Computed values

## Sr-Al compound Sr3Al5 (P63/mmc, No. 194)
DFT-r2SCAN results
bulk elastic modulus: 43 GPa

## C8H6ClN3O2S4 (P-1)
r2SCAN+rVV10 results
bulk elastic modulus: 13 GPa

## Ba3Si2As4 (C2/c)
DFT-r2SCAN results
bulk elastic modulus: 41 GPa

## TaRu2P (Pnma)
DFT-r2SCAN results
bulk elastic modulus: 277 GPa

## NaSiB3 (R-3m, No. 166)
r2SCAN+rVV10 results
bulk elastic modulus: 114 GPa

## MgV2TeO7 (P-1)
DFT-r2SCAN results
bulk elastic modulus: 75 GPa

## YPt3Ge (P4mm)
DFT-r2SCAN results
bulk elastic modulus: 132 GPa

## scandium rhodium silicide (Sc3Rh4Si4) (Immm, No. 71)
DFT-r2SCAN results
bulk elastic modulus: 171 GPa